DFT-PBEsol run on Zr8Pt (I4/mmm) finished: cell volume = 375.7 Å³, number of atoms in the cell = 18, volume per atom = 20.87 Å³
DFT (r2SCAN) run on ScHf3N4 (R-3m, No. 166) finished: cell volume (hexagonal axes, 48 atoms) = 552.5 Å³
r2SCAN+rVV10 run on Na3Ce3PuS8 (R-3m) finished: cell volume (hexagonal axes, 45 atoms) = 1145 Å³
r2SCAN+rVV10 run on WAs2 (C2/m) finished: cell volume = 202.3 Å³, number of atoms in the cell = 12
DFT-PBEsol run on Ce2Pd2Pb (P4/mbm, No. 127) finished: cell volume = 225.9 Å³, number of atoms in the cell = 10
hybrid DFT (HSE06) run on MgAg2SiTe4 (I-4, No. 82) finished: cell volume (Z = 2) = 501.6 Å³
DFT (LDA) run on Rb4HCl3 (Cmmm, No. 65) finished: cell volume = 499.7 Å³, number of atoms in the cell = 16
hybrid DFT (HSE06) run on KYO2 (P63/mmc) finished: cell volume (8 atoms) = 128.2 Å³
r2SCAN+rVV10 run on CsTl2Br2Cl (I4/mmm, No. 139) finished: cell volume = 452.3 Å³, number of atoms in the cell = 12
DFT (r2SCAN) run on Mg3(BO3)2 (R-3c, No. 167) finished: cell volume (hexagonal axes, Z = 6) = 608.5 Å³, volume per atom = 9.220 Å³
PET-MAD-S 1.6 (machine-learned potential) run on TiMoAlC (P-3m1) finished: cell volume = 108.7 Å³, number of atoms in the cell = 8
r2SCAN+U run on SrNi4O8 (R-3m, No. 166) finished: cell volume (hexagonal axes) = 498.4 Å³, number of formula units Z = 3, volume per atom = 12.78 Å³